Calculated properties

## BaGeSi3O9 (#188)
HSE06 results
computed band gap: 6.00 eV

## Zr(TeO3)2 (#205)
DD-r2SCANH with spin-orbit coupling results
computed band gap: 5.71 eV

## K3Sm3ThSe8 (#166)
HSE06 results
remark: 4f levels left out
computed band gap: 2.74 eV

## Rb2Zn3(SeO3)4 (#14), on the r2SCAN structure
G₀W₀@r2SCAN, plus r2SCAN's shift by spin-orbit coupling results
computed band gap: 7.04 eV

## MgZn2-type KAg2
r2SCAN+D3(BJ)-ATM results
computed band gap: 0.00 eV

## Na2MnCr2O6 (#12)
HSE06 results
computed band gap: 3.31 eV

## CuGaOTe (#129), on the lattice of CuAlOTe
HSE06 results
computed band gap: 0.00 eV

## LaPtGa3 (#107)
r2SCAN results
computed band gap: 0.00 eV

## CaTh2O5 (#14)
HSE06 results
computed band gap: 5.62 eV

## C8H8N2O4S2 (P-1)
r2SCAN+rVV10 results
computed band gap: 4.42 eV

## ScSbSe3 (P21/m), -2% uniaxial strain along [100]
r2SCAN+D3(BJ) results
computed band gap: 0.80 eV

## FeRu (#123)
HSE06 results
computed band gap: 0.00 eV